Computed values

| Crystal | Symmetry | System | Method | Result |
|---|---|---|---|---|
| BaCaSi | Pnma | interstitial H | the study of a defect (r²SCAN, against HSE06's band edges) | defect formation energy for a midgap Fermi level, minimized over the allowed atomic chemical potentials 0.47 eV |
| AlAsSeZn | R3m | germanium substituting for arsenic | the study of a defect (r²SCAN, against HSE06's band edges, with one trapped carrier's self-interaction removed) | defect formation energy for a midgap Fermi level, minimized over the allowed atomic chemical potentials 0.69 eV |
| O2Si | Ibam | aluminum substituting for silicon | the study of a defect (r²SCAN, against HSE06's band edges, with one trapped carrier's self-interaction removed) | defect formation energy for a midgap Fermi level, minimized over the allowed atomic chemical potentials 0.39 eV |
| InGa3N4 | Cm | Mg on In's site | the study of a defect (r²SCAN, against HSE06's band edges, with one trapped carrier's self-interaction removed) | defect formation energy for a midgap Fermi level, minimized over the allowed atomic chemical potentials 0.46 eV |
| BeHgSi2As4 | I-4 | interstitial H | the study of a defect (r²SCAN+rVV10, against HSE06's band edges) | defect formation energy for a midgap Fermi level, minimized over the allowed atomic chemical potentials 1.74 eV |
| tetragonal CsN3 | I4/mcm | C on N's site | the study of a defect (r²SCAN, against HSE06's band edges) | defect formation energy for a midgap Fermi level, minimized over the allowed atomic chemical potentials 1.50 eV |
| Al2BrI2P | I-42d | tellurium substituting for iodine | the study of a defect (r²SCAN, against HSE06's band edges) | defect formation energy for a midgap Fermi level, minimized over the allowed atomic chemical potentials 0.75 eV |
| GaO4Ta | Pnc2 | iridium substituting for gallium | the study of a defect (r²SCAN, against HSE06's band edges) | defect formation energy for a midgap Fermi level, minimized over the allowed atomic chemical potentials 0.96 eV |
| CaMgP2Sr | Cmc21 | copper interstitial | the study of a defect (r²SCAN+rVV10, against HSE06's band edges) | defect formation energy for a midgap Fermi level, minimized over the allowed atomic chemical potentials 0.65 eV; interstitial formation energy at mid-gap (elemental reference) 0.65 eV |
| Cd2Te3Zn | Cc | vanadium substituting for cadmium | the study of a defect (r²SCAN+rVV10, against HSE06's band edges) | defect formation energy for a midgap Fermi level, minimized over the allowed atomic chemical potentials 1.16 eV; defect formation energy at mid-gap on the lowest-energy site under the most favorable growth conditions 1.16 eV |
| N4P2Sn | Cmm2 | silicon substituting for phosphorus | the study of a defect (r²SCAN+rVV10, against HSE06's band edges, with one trapped carrier's self-interaction removed) | defect formation energy for a midgap Fermi level, minimized over the allowed atomic chemical potentials 0.48 eV |
| Be3Te4Zn | I-42m | hydrogen interstitial | the study of a defect (r²SCAN, against HSE06's band edges) | defect formation energy for a midgap Fermi level, minimized over the allowed atomic chemical potentials 1.67 eV |
| GeSi3 | P-4m2 | nickel interstitial | the study of a defect (r²SCAN, against HSE06's band edges) | defect formation energy for a midgap Fermi level, minimized over the allowed atomic chemical potentials 2.09 eV; interstitial formation energy at mid-gap (elemental reference) 1.04 eV |
| Ge3Si | P-4m2 | carbon interstitial | the study of a defect (r²SCAN, against HSE06's band edges) | defect formation energy for a midgap Fermi level, minimized over the allowed atomic chemical potentials 4.44 eV |
| ZnIn4P4S | R3m | Co on In's site | the study of a defect (r²SCAN+rVV10, against HSE06's band edges) | defect formation energy for a midgap Fermi level, minimized over the allowed atomic chemical potentials 1.19 eV |
| Cu2GeHgS2Se2 | C2 | hydrogen interstitial | the study of a defect (r²SCAN, against HSE06's band edges) | defect formation energy for a midgap Fermi level, minimized over the allowed atomic chemical potentials 1.31 eV |
| Sc3Ga5O12 | Ia-3d | V on Sc's site | the study of a defect (r²SCAN, against HSE06's band edges) | defect formation energy for a midgap Fermi level, minimized over the allowed atomic chemical potentials 0.70 eV; defect formation energy at mid-gap on the lowest-energy site under the most favorable growth conditions 0.70 eV |